Computed values

Ag2ZnGaS4 [I-4] by r²SCAN (remark: metallic, and in good metals electrons carry most of the heat) -> bulk modulus divided by modulus of rigidity 3.79, speed of longitudinal sound waves 4.46 km/s, vt 1.97 km/s, vm 2.23 km/s, θD 239 K, minimum phonon thermal conductivity 0.61 W m⁻¹ K⁻¹
CsLaS2 [No. 166] by r2SCAN+rVV10 -> bulk modulus divided by modulus of rigidity 1.84, speed of longitudinal sound waves 4.08 km/s, vt 2.29 km/s, vm 2.55 km/s, θD 239 K, minimum phonon thermal conductivity 0.48 W m⁻¹ K⁻¹
Cu4MnSi2S7 [No. 5] by r²SCAN -> bulk modulus divided by modulus of rigidity 2.46, speed of longitudinal sound waves 5.80 km/s, vt 2.98 km/s, vm 3.33 km/s, θD 379 K, minimum phonon thermal conductivity 0.95 W m⁻¹ K⁻¹
Sc3HfZr2 [No. 59] by r²SCAN (remark: metallic, and in good metals electrons carry most of the heat) -> bulk modulus divided by modulus of rigidity 2.40, speed of longitudinal sound waves 4.33 km/s, vt 2.24 km/s, vm 2.51 km/s, θD 259 K, minimum phonon thermal conductivity 0.59 W m⁻¹ K⁻¹
FeIr4Al5 [No. 123] by r²SCAN (remark: metallic, and in good metals electrons carry most of the heat) -> bulk modulus divided by modulus of rigidity 1.65, speed of longitudinal sound waves 5.98 km/s, vt 3.46 km/s, vm 3.84 km/s, θD 487 K, minimum phonon thermal conductivity 1.3 W m⁻¹ K⁻¹
Sc2HfTiN4 [P2/m] by r²SCAN (remark: metallic, and in good metals electrons carry most of the heat) -> bulk modulus divided by modulus of rigidity 1.31, speed of longitudinal sound waves 8.38 km/s, vt 5.15 km/s, vm 5.68 km/s, θD 763 K, minimum phonon thermal conductivity 2.1 W m⁻¹ K⁻¹
V4GaSiC2 [No. 187] by r²SCAN (remark: metallic, and in good metals electrons carry most of the heat) -> bulk modulus divided by modulus of rigidity 1.55, speed of longitudinal sound waves 8.00 km/s, vt 4.71 km/s, vm 5.22 km/s, θD 689 K, minimum phonon thermal conductivity 1.9 W m⁻¹ K⁻¹
Ca4Zn [I4/mmm] by r²SCAN (remark: metallic, and in good metals electrons carry most of the heat) -> bulk modulus divided by modulus of rigidity 1.56, speed of longitudinal sound waves 4.38 km/s, vt 2.58 km/s, vm 2.85 km/s, θD 259 K, minimum phonon thermal conductivity 0.49 W m⁻¹ K⁻¹
YIrZn4 [No. 216] by r²SCAN -> bulk modulus divided by modulus of rigidity 1.97, speed of longitudinal sound waves 4.76 km/s, vt 2.62 km/s, vm 2.92 km/s, θD 350 K, minimum phonon thermal conductivity 0.90 W m⁻¹ K⁻¹
GeSeS [No. 14] by r2SCAN+rVV10 -> bulk modulus divided by modulus of rigidity 1.70, speed of longitudinal sound waves 2.82 km/s, vt 1.62 km/s, vm 1.80 km/s, θD 181 K, minimum phonon thermal conductivity 0.39 W m⁻¹ K⁻¹
Cu4MnS5 [I-4] by r²SCAN (remark: metallic, and in good metals electrons carry most of the heat) -> bulk modulus divided by modulus of rigidity 4.56, speed of longitudinal sound waves 4.85 km/s, vt 2.00 km/s, vm 2.26 km/s, θD 258 K, minimum phonon thermal conductivity 0.72 W m⁻¹ K⁻¹
K2BaMnV2O8 [P-3m1] by r2SCAN+U -> bulk modulus divided by modulus of rigidity 1.94, speed of longitudinal sound waves 5.55 km/s, vt 3.07 km/s, vm 3.42 km/s, θD 414 K, minimum phonon thermal conductivity 1.1 W m⁻¹ K⁻¹